Calculated properties

Crystal; Space group; System; Theory; Remark; Result
PdRh2V2; P4/mbm; -; r²SCAN; -; "average Bader charge of V 1.20 e; average Bader charge of Rh -0.99 e; average Bader charge of Pd -0.42 e"
C8H14INO2Si; P21; -; r2SCAN+rVV10; -; "elastic stiffness constant C44 4.7 GPa; elastic stiffness constant C55 5.8 GPa; elastic stiffness constant C66 3.9 GPa; elastic stiffness constant C15 3.5 GPa; elastic stiffness constant C25 1.1 GPa; elastic stiffness constant C35 1.2 GPa"
K3O6Pt2; R-3; -; r²SCAN; -; "distance between the nearest platinum and oxygen atoms 2.01 Å; distance between the nearest potassium and oxygen atoms 2.65 Å"
I8Li2Mn3; R-3m; -; r2SCAN+U+rVV10; -; "average Bader charge of Li 0.92 e; average Bader charge of Mn 1.22 e; average Bader charge of I -0.69 e"
AgCs3F9Na2; P-3m1; -; r²SCAN; -; E_f -2.4 eV atom⁻¹
AsCl4Tl; P21/c; -; r2SCAN+rVV10; -; "n(Tl 6s) per atom summed over filled states 2.0; normalized first moment of the occupied Tl 6s projected density of states about the VBM -2.92 eV; n(Tl 6p) per atom summed over filled states 0.8; n(As 4s) per atom summed over filled states 1.9; normalized first moment of the occupied As 4s projected density of states about the VBM -9.46 eV; n(As 4p) per atom summed over filled states 2.3"
scheelite-type EuO4W; -; -; HSE06; -; computed direct band gap 1.67 eV
BiMgTiO5; P21/c; -; r²SCAN; -; "distance between the nearest titanium and oxygen atoms 1.83 Å; distance between the nearest magnesium and oxygen atoms 1.99 Å; distance between the nearest bismuth and oxygen atoms 2.17 Å"
La3Rh4Ga4; C2/m; -; r²SCAN; -; "450 nm reflectance 51 %; 550 nm reflectance 50 %; 633 nm reflectance 53 %; 650 nm reflectance 54 %"
AlHfIrRu; F-43m; -; rev-vdW-DF2; -; minimum optical phonon frequency ω_min at the Γ point (imaginary modes negative) 168.8 cm⁻¹
Hf4N8SnZr; Amm2; +1.2% uniaxial strain along [010]; r²SCAN; -; average volume per atom 12 Å^3/atom
BaO8V3; P21/m; temperature: 300, grain: 50, mass of: Ba, mass: 20.0; Boltzmann equation in r2SCAN+U, with Ba's mass set to 20; -; "average phonon linewidth-to-frequency ratio at 300 K from the r2SCAN+U Boltzmann transport equation with the mass of one element modified 7.22 %; coherence fraction κC/κL at 300 K (r2SCAN+U, BTE, one element's mass changed) 46.74 %; four-phonon scattering fraction for heat-carrying phonons at 300 K (BTE, r2SCAN+U, one element's mass changed) 30.9 %; mean free path above which phonons carry half of the heat at 300 K (Boltzmann transport equation, r²SCAN+U, altered mass for one element) 1.4 nm"
KAgPuCl6; P-31c; -; HSE06; -; computed direct band gap 1.90 eV
AsCa4OSb; I4mm; holes; r2SCAN + spin-orbit coupling; -; "max. power factor/τ (T = 300 K) 5.3 ×10¹⁰ W/(m K² s); max. power factor/τ (T = 600 K) 16 ×10¹⁰ W/(m K² s); max. power factor/τ (T = 900 K) 28 ×10¹⁰ W/(m K² s)"
In (101) bonded to delafossite-type PtCoO2 (11−20); -; -; r2SCAN+rVV10; -; interfacial spacing d 1.89 Å
CoGeMnTi; F-43m; at 600 K; r²SCAN; -; "frequency below which phonons contribute 50% of κL in 100 nm grains 163 cm⁻¹; frequency below which phonons contribute 90% of κL in 100 nm grains 278 cm⁻¹"
Ca2Ti2SnO8; C2/m; -; AM05; -; computed lowest direct band-gap energy E_dir 3.207 eV
Ba2O16Zr7; R-3; interstitial H; r2SCAN with HSE06 band edges; -; "(1+/1−) level relative to the valence band maximum 3.90 eV; (1+/1−) level's depth below the conduction band minimum 1.53 eV"
GeYZn11; C2/m; -; r²SCAN; -; E_f -0.1 eV atom⁻¹
Al4O7Sr; Pmn21; -; r²SCAN; -; "largest component of the Pockels tensor 4.18 pm/V; largest product of the cubed refractive index and the Pockels coefficient 18.3 pm/V; max. EO figure of merit n³r/εr (εr parallel to the field) 1.66 pm/V"
Br6DyPbTl; P-31c; -; r2SCAN+rVV10 shifted to the HSE06 gap; -; "long-wavelength index of refraction 2.00; high-frequency relative permittivity 4.00; n at 589 nm 2.08; birefringence in the long-wavelength limit 0.048; optical birefringence at 589 nm 0.056; Abbe number (νd) 18"
CsHS6; P-1; -; r2SCAN+rVV10; -; average volume per atom 24 Å^3/atom
BeTe (110)/Ge (110) heterojunction; -; -; r2SCAN+rVV10 with dielectric-dependent hybrid r2SCAN band edges; this method missed its lab check; Ec(film) - Ec(substrate) 0.92 eV
Pd3Se4; C2/m; -; r²SCAN; -; average volume per atom 20 Å^3/atom
ordered CdSnSe1.5Te0.5; P4mm; -; GGA-PBEsol; -; average volume per atom 26 Å^3/atom
half-Heusler NiSnZr; -; -; r²SCAN; -; "centre of the most intense infrared absorption band 226 cm⁻¹; maximum IR mode intensity 933 km/mol; total IR intensity 940 km/mol; highest infrared-active longitudinal optical mode frequency 256 cm⁻¹"
Co2InSm; Pmma; -; r²SCAN; -; N(EF) 0.63 per eV per atom
IrSSb; Pca21; -; r²SCAN; signs depend on the cell's orientation; "second harmonic generation (SHG) coefficient d32 -24.9 pm/V; second harmonic generation (SHG) coefficient d31 -5.68 pm/V; second harmonic generation (SHG) coefficient d33 -0.29 pm/V"
ZrRh3 on AlGaN2(000-1); -; -; r2SCAN with HSE06 band edges; this method failed its lab check; "n-type SBH 1.94 eV; p-type SBH 2.24 eV"
AgAlCdSe3; Cm; -; r²SCAN; -; average nearest-neighbor distance at the 4-coordinate Al site 2.421 Å
SrMg2As2 (0001)/K2HgO2 (001) interface; -; -; r2SCAN+rVV10; -; "work per unit area to separate the interface into two free surfaces 0.59 J/m^2; shortest interatomic distance across the interface 2.06 Å; interfacial dipole shift 3.20 eV"
AgIn3Sr; I4mm; -; r²SCAN; -; "elastic stiffness constant C11 72.1 GPa; elastic stiffness constant C12 23.8 GPa; elastic stiffness constant C13 44.4 GPa; elastic stiffness constant C33 76.2 GPa; elastic stiffness constant C44 22.4 GPa; elastic stiffness constant C66 22.8 GPa"